Calculated properties

- Mn₂Pt₄Rh₃ in C2/m: r2SCAN density of electronic states at εF 0.97 per eV per atom
- Br₅Ca₄P in C2/m: r²SCAN+rVV10 E_hull 3 meV per atom, cohesive energy 4.11 eV atom⁻¹, volumetric mass density 3.28 g/cc
- AtBr₃Ca₂ in R-3m: r²SCAN+rVV10 shifted to the HSE06 gap direct-transition absorption onset at α = 1 × 10⁴ cm⁻¹ 4.81 eV, calculated excess of the optical onset over the energy gap 0.09 eV, direct-transition absorption onset at α = 10 × 10⁴ cm⁻¹ 5.39 eV, α at 589 nm (direct transitions only) 0.00 per μm, maximum theoretical PV efficiency for a 0.5-micrometer-thick absorber (direct absorption only) 0.0 %
- Ca₃LaZn₄ in P4/mmm: r2SCAN magnitude of e²qQ/h at the Zn site 0.678 MHz, highest nuclear quadrupole resonance frequency of zinc 0.189 MHz
- Ge2SiS6 in Ibam, holes: r²SCAN with spin–orbit coupling peak τ-scaled power factor σS²/τ at 300 K 6.9 ×10¹⁰ W/(m K² s), peak τ-scaled power factor σS²/τ at 600 K 16 ×10¹⁰ W/(m K² s), peak τ-scaled power factor σS²/τ at 900 K 22 ×10¹⁰ W/(m K² s)
- bilayer with SnSb₂Te₄ on top of WSTe: HSE06 with r²SCAN's spin-orbit shift calculated energy gap of WSTe 1.65 eV, calculated energy gap of SnSb₂Te₄ 0.585 eV
- BiClO₂Sr in Cmcm: r2SCAN compression modulus 46 GPa
- Zr3Ir7Si4 in C2/m: r2SCAN avg. Bader charge (Zr) 1.83 e, avg. Bader charge (Ir) -1.37 e, avg. Bader charge (Si) 1.03 e
- amorphous Pb40Te60 oxide: r²SCAN+rVV10 (remark: a learned potential made the glass) minimum thermal conductivity at 300 K (Cahill-Pohl model) 0.41 W/m·K, high-T Cahill-Watson-Pohl minimum thermal conductivity 0.42 W/m·K, longitudinal sound velocity 2.52 km s⁻¹, shear wave velocity 1.31 km s⁻¹
- hexagonal La₂O₃: r2SCAN ε∞ (r2SCAN) 4.45 [lab value: electronic permittivity = 4 (from refractive index squared)]
- glassy Si₀.₇₉Sc₀.₁₁Ti₀.₁O₁.₉₄₅: r2SCAN (remark: a learned potential made the glass) formation energy -3.004 eV atom⁻¹
- InAl4Sb5 in Imm2, Sn on In's site: r²SCAN+rVV10 with HSE06 band edges ZPL (h⁺ capture at q = 0) 1.14 eV, relaxation energy E_rel (hole capture, initial charge 0) 0.12 eV, average phonon energy for hole capture in charge state 0 22 meV, lower bound to the Huang-Rhys S factor for hole capture at a centre in charge state 0 5.5, classical activation barrier to radiationless hole capture at a centre of charge 0 2.06 eV, PL peak position for radiative hole capture by the 0 charge state 1.01 eV